tetragonal Sn2Au2Sr in P4/nmm, no. 129 by r2SCAN → absorption of a small sphere in water (400 to 700 nm) 21 μm²/μm³, absorption of a small sphere in water (700 to 1350 nm) 6.3 μm²/μm³
L12 Pt3Cr by LDA → density of states within about 0.4 eV of the Fermi level 1.100 states/eV per atom, spin polarisation near the Fermi level 59.20 %, largest spin moment on one atom 2.987 μB; vs experiment: ordered moment 2.22 μB (for Cr, 300 K, ordered alloy)
rhombohedral ReKF6 in R-3m, no. 166 by r2SCAN → magnetic moment 0.2 μB per atom
tetragonal ZnCN2 in I-42d, no. 122, chromium-on-zinc substitution by HSE06 → zero phonon line (electron capture at charge +1) 3.09 eV, relaxation energy (electron capture at charge +1) 0.86 eV, mean phonon energy (electron capture at charge +1) 104 meV, lower bound on the Huang Rhys factor (electron capture at charge +1) 8.3, emission peak if radiative (electron capture at charge +1) 2.22 eV
rhombohedral InMg16Ba2 in R3m, no. 160 by r2SCAN → field gradient Vzz (In) -5.18 ×10²¹ V/m², field gradient's asymmetry (In) 0.00, quadrupole coupling size (In) 96.7 MHz, highest NQR line (In) 16.1 MHz
rhombohedral ZnAg3Na2 in R-3m, no. 166 by r2SCAN → nearest neighbours (Ag–Zn) 2.71 Å, nearest neighbours (Na–Ag) 3.16 Å
tetragonal NiSc2Si2 in P4/mbm, no. 127 by r2SCAN → mean Bader charge (Sc) 1.46 e, mean Bader charge (Ni) -0.90 e, mean Bader charge (Si) -1.01 e
orthorhombic ScBeRbS3 in Cmcm, no. 63 by r2SCAN → distance to the next valence band 0.12 eV
hexagonal GaFe6Ge2 in P-62m, no. 189 by rMGGAC → magnetic moment 1.6 μB per atom
orthorhombic Ga5P3Se3 in Pmm2, no. 25, manganese-on-gallium substitution, Wyckoff position 2g (0, 0.34, 0.01) by r2SCAN with HSE06 band edges → zero phonon line (electron capture at charge 0) 1.08 eV, relaxation energy (electron capture at charge 0) 0.22 eV, mean phonon energy (electron capture at charge 0) 23 meV, emission peak if radiative (electron capture at charge 0) 0.86 eV
tetragonal TlS in I4/mcm, no. 140 by revPBE+D3 → calculated band gap 0.3 eV; vs experiment: band gap 0.9 eV
3R-MoSeS in R3m, no. 160, fluorine-on-selenium substitution by DD-RSH-CAM → transition level above valence band (+1/0) 0.55 eV, transition level below conduction band (+1/0) 0.80 eV, transition level above valence band (0/-1) 1.28 eV, transition level below conduction band (0/-1) 0.07 eV
Cu2Zn8Al in C2/m by r2SCAN (remark: elastically unstable) → density 7.44 g/cm³
orthorhombic Ga2SrBa2Si2 in Immm, no. 71 by r2SCAN → mean Bader basin volume (Ba) 31.3 Å³, mean Bader basin volume (Sr) 21.0 Å³, mean Bader basin volume (Ga) 25.4 Å³, mean Bader basin volume (Si) 35.1 Å³
tetragonal PtZrHf2 in P4/mmm, no. 123 by r2SCAN → electrons per atom (filled shells, Hf 5d) 3.0, band centre from the Fermi level (filled shells, Hf 5d) -2.20 eV, electrons per atom (filled shells, Zr 4d) 3.2, band centre from the Fermi level (filled shells, Zr 4d) -1.37 eV, electrons per atom (filled shells, Pt 5d) 8.9, band centre from the Fermi level (filled shells, Pt 5d) -4.30 eV
hexagonal GaSc4N2S in P-6m2, no. 187 by r2SCAN → shear modulus 92.1 GPa, Young's modulus 224 GPa, Poisson ratio 0.21, density 4.26 g/cm³, hydrostatic bulk modulus 130 GPa, universal anisotropy index 0.01
cubic CuPtTiMg in F-43m, no. 216 by PBEsol → lowest optical phonon at the zone centre (negative if imaginary) 94.11 cm⁻¹, electron-phonon coupling constant λ 0.525, electrons' mean free path at 300 K 2.690 nm
orthorhombic antiperovskite Ca3GeO in Pnma, no. 62 by r2SCAN → formation energy -1.7 eV per atom
cubic Ga2Fe3La5 in I2_13, no. 199 by r2SCAN → nearest neighbours (Fe–Ga) 2.57 Å, nearest neighbours (La–Fe) 2.76 Å
orthorhombic Pb3CaS4 in Cmmm, no. 65 by HSE06 → calculated least direct gap 1.06 eV, calculated band gap with spin-orbit coupling 0.36 eV, calculated least direct gap with spin-orbit coupling 0.40 eV
triclinic C8H8N18O8 in P-1, no. 2, -1% (001) biaxial strain by PBE0 → calculated band gap 3.7 eV
Tl3AgMn2Cl9 in P-3m1 by r2SCAN → mean spins with what they induce (Mn) 4.49 μB
Mg4Cu5Zn in P4/mmm by r2SCAN → resistivity times mean free path along worst axis 10.9 ×10⁻¹⁶ Ω m²
Ni2Pt3O8 in C2/m by HSE06 → calculated band gap 2.8 eV